crystal	symmetry	system	functional	remark	result
orthorhombic Rb2VBr6	Immm, no. 71	-	r2SCAN+U+rVV10	-	hole eff. mass (a direction) 1.2 m_e; hole effective mass along b 1.2 m_e; effective mass of holes in the c direction 2.0 m_e
rhombohedral Ca2Pd6ZnB	R-3m, no. 166	-	r²SCAN	-	avg. Im ε_inter for λ from 800 to 2500 nm 21
β-Ge3N4	-	-	r²SCAN	-	α_e 0.692; binding energy of the electron polaron 57 meV; electron-polaron mass m_pol 0.29 m_e; average LO phonon energy 82 meV
orthorhombic LiAg3O2	Ibam, no. 72	-	r²SCAN	-	B_0 80 GPa
tetragonal ZrCo2Pd	P4/mmm, no. 123	-	r²SCAN	-	E_f -0.26 eV per atom
LaZnAl	Imm2	+2% biaxial strain in the (001) plane, other dimensions held	SevenNet-0 (machine-learned potential)	-	lowest optical phonon frequency at Γ (imaginary shown as negative) 41.74 1/cm
orthorhombic Ni14IrZn	Amm2, no. 38	-	r²SCAN	-	net magnetization 0.67 T; DOS spin polarization at E_F -68 %
Nb6FeSb2	P-62m	-	MACE-MPA-0 (machine-learned potential)	without LO-TO splitting	top zone-centre optical mode 203 1/cm
monoclinic InAuNiSn	C2/m, no. 12	(010) facet, slab thickness = 6.2 Å	SOGGA	doubtful: it includes the strain energy of another functional's geometry	surface formation energy 1.13 J m-2
tetragonal LaRh2GeSb	P4/nmm, no. 129	-	r²SCAN	-	ε_2 at 0.5 eV excluding the intraband (Drude) term 65; ε_2 at 0.75 eV excluding the intraband (Drude) term 45; ε_2 at 1 eV excluding the intraband (Drude) term 30; ε_2 at 1.25 eV excluding the intraband (Drude) term 22; ε_2 at 1.5 eV excluding the intraband (Drude) term 16; ε_2 at 2 eV excluding the intraband (Drude) term 12
monoclinic PdPaBr6	C2/m, no. 12	-	HSE	-	calculated E_gap 1.92 eV
cubic ordered RbMg0.5Cd0.5F3	Fm-3m, no. 225	-	r²SCAN	-	shear modulus G 36.4 GPa; Young's modulus of elasticity 93.3 GPa; Poisson's ratio (μ) 0.28; ρ_calc 4.65 g/cm3; bulk modulus B 71.1 GPa; universal anisotropy index (5G_V/G_R + K_V/K_R − 6) 0.15
orthorhombic La2CuAlS5	Cmc2_1, no. 36	-	r²SCAN	-	frequency of the strongest IR mode 273 1/cm; absolute infrared intensity of the most intense band 545 km/mol; sum of IR intensities 4570 km/mol; maximum polar-mode LO frequency ω_LO 443 1/cm
orthorhombic ordered Cs0.25Na0.5Li0.25H	Cmcm, no. 63	-	r2SCAN shifted to the HSE06 gap	-	n_∞ 1.71; high-frequency dielectric constant ε_∞ 2.91; index of refraction at 589 nm 1.76; optical birefringence (λ → ∞) 0.028; birefringence at a wavelength of 589 nm 0.032; Abbe number V_d 19
rhombohedral Bi2Te3	R-3m, no. 166	uniaxial [1-100] strain of -3.6%, laterally clamped	PET-OMat-S+D3(BJ) (machine-learned potential)	-	lowest optical phonon frequency at Γ (imaginary shown as negative) 37.65 1/cm
triclinic C14H17N3O4S	P-1, no. 2	-	r2SCAN+rVV10	-	calculated E_gap 2.18 eV